Simulation summary

Y2IrGa3 (space group P6_3/mmc, no. 194) by DFT-r2SCAN -> majority-minus-minority spin polarisation of the current 0.00 %, lowest intraband plasma frequency over all polarization directions 2.49 eV, ħω_p (largest principal component) 3.12 eV, product of bulk resistivity and electron mean free path 31.1 10⁻¹⁶ Ω m², best-axis resistivity scaling figure of merit ρ0 × λ 20.6 10⁻¹⁶ Ω m², worst-axis ρλ product 41.6 10⁻¹⁶ Ω m²